Computed values

Task: estimate the DFT (r2SCAN) result for Al5CuS8 thiospinel.
Answer: average Bader charge of Cu 0.55 e, average Bader charge of Al 2.36 e and average Bader charge of S -1.55 e

Task: estimate the DFT (r2SCAN) result for YPd4 in Imma.
Answer: average Bader charge of Y 1.77 e and average Bader charge of Pd -0.44 e

Q: What does DFT (r2SCAN) give for Au6MgY in C2/m?
A: The average Bader charge of Y is 1.85 e, the average Bader charge of Mg is 1.65 e and the average Bader charge of Au is -0.58 e.

Task: estimate the DFT (r2SCAN) result for Na6O25Se2W6 in C2.
Answer: average Bader charge of Na 0.90 e, average Bader charge of W 3.10 e, average Bader charge of Se 2.08 e and average Bader charge of O -1.13 e

Task: estimate the DFT (r2SCAN) result for GaPd14Sn in P4/mmm.
Answer: average Bader charge of Pd -0.12 e, average Bader charge of Ga 0.71 e and average Bader charge of Sn 0.95 e

Q: What does DFT (r2SCAN) give for NaCuPS4 in I4/mcm?
A: The average Bader charge of Na is 0.89 e, the average Bader charge of Cu is 0.71 e, the average Bader charge of P is 1.55 e and the average Bader charge of S is -0.79 e.

Task: estimate the DFT (r2SCAN) result for AlB4Sc3 in Pmmm.
Answer: average Bader charge of Sc 1.52 e, average Bader charge of Al -0.29 e and average Bader charge of B -1.07 e

Task: estimate the DFT (r2SCAN) result for Mo4Ta3Ti in P4/mmm.
Answer: average Bader charge of Ti 1.19 e, average Bader charge of Ta 0.48 e and average Bader charge of Mo -0.66 e